Simulation summary

strontium thiocyanate (C2/c) was studied in r2SCAN, where its static dielectric constant ε0 equals 6.4. Within PBEsol, a Fe2CoPd(110) slab (P4/mmm) (5.7 Å film) is found to have a net magnetization of 1.98 μ_B/atom. Within r2SCAN, LiYTe2 (I41/amd) is found to have a computed band-gap energy of 1.31 eV. Within PBEsol, GaInBP3 (P3m1) is found to have a polycrystalline shear modulus in the Voigt-Reuss-Hill approximation of 46.98 GPa, a Young's modulus (Voigt–Reuss–Hill average) of 119.5 GPa, an elastic constant C11 of 137.7 GPa, an elastic constant C12 of 55.61 GPa and an elastic constant C13 of 48.71 GPa. A two-dimensional crystal of NbSSe (R3m) (3 layers) was studied in PBE+D3(BJ), where its cleavage energy equals 0.62 J m⁻². KNbB2O6 (Pmn21) (no spin) was studied in r²SCAN+rVV10, where its E_f equals -2.72 eV atom⁻¹. Within r2SCAN, ReOF2 (Cc) is found to have a max. AM spin splitting of 0.09 eV, an average AM spin splitting of 0.025 eV and an altermagnetic (AM) stabilisation energy ΔE = min(E_non-AM) − min(EAM) of 9.1 meV per magnetic atom. Rb2U3O8(IO3)4 (P-1) was studied in r2SCAN, where its E_f equals -1.78 eV atom⁻¹.